Calculated properties

- Ti10C9Bi (P3m1): DFT (r2SCAN) total magnetic moment per atom 0.00 μB per atom
- Ag4HgGe2S7 (Cc, No. 9), Co-for-Ge substitution, Wyckoff 4a (0.35, 0.33, 0.78), at the chemical potential limit that most favors the defect: r2SCAN with HSE06 band edges E_f(q = +1, EF = E_VBM) 0.98 eV, E_f(q = -1, EF = E_VBM) 1.85 eV, E_f(q = -2, EF = E_VBM) 2.96 eV
- Mg4IrPtAl2 (P-6m2, No. 187): DFT (r2SCAN) (remark: metallic, and in good metals electrons carry most of the heat) ratio of bulk modulus to shear modulus 1.96, longitudinal speed of sound 5.12 km/s, shear sound velocity 2.82 km/s, average speed of sound 3.14 km/s, Debye temperature 360 K, minimum lattice thermal conductivity κ_min 0.89 W/m·K
- PbSn5Te6 (C2/m, No. 12): hybrid DFT (HSE06) calculated bandgap 0.38 eV
- CdSb2O6 (P-31m, No. 162), absolute temperature 300 K: DFT (r2SCAN) κL 9.6 W/m·K, isotope-pure lattice thermal conductivity (LTC) 9.7 W/m·K, lattice thermal conductivity at a grain size of 100 nm 6.3 W/m·K, lattice thermal diffusivity αL 4.0 mm²/s, heat capacity at constant volume (Cv) 2.38 MJ/(m³ K), heat-capacity-weighted anharmonic phonon linewidth as a percentage of frequency 1.1
- Y2NiRh3Ge4 (P-4m2, No. 115): DFT (r2SCAN) Ge 4s electron count per atom (filled states) 1.3, occupied Ge 4s band center relative to the Fermi level -9.37 eV, Ge 4p electron count per atom (filled states) 2.9, occupied Ge 4p band center relative to the Fermi level -3.65 eV
- ordered In0.5Al0.5P (I-42d, No. 122), P monovacancy, at the chemical potential limit most favorable to the defect: r2SCAN with HSE06 band edges (remark: further charges may be stable) formation energy ΔEf with the Fermi level at the center of the bandgap 2.51 eV
- Na3Y3US8 (R-3m, No. 166): DFT (r2SCAN) E_form -2.06 eV per atom
- C14H17NO3S (P2_1, No. 4): r2SCAN+rVV10 mean C Bader volume 10.7 Å^3, mean H Bader volume 5.8 Å^3, mean O Bader volume 17.3 Å^3, mean N Bader volume 12.9 Å^3, mean S Bader volume 5.1 Å^3
- LaY3Sc4O12 (Pm, No. 6): hybrid DFT (HSE06) calculated minimum direct band gap 6.14 eV, calculated electronic band gap Eg with SOC included 6.14 eV
- Sb3AsNb4O16 (P1, No. 1): N12 calculated bandgap 2.28 eV
- LiAg3Pt2O6 (C2/m, No. 12): DFT (r2SCAN) mean Li Bader volume 2.8 Å^3, mean Ag Bader volume 18.7 Å^3, mean Pt Bader volume 12.4 Å^3, mean O Bader volume 11.2 Å^3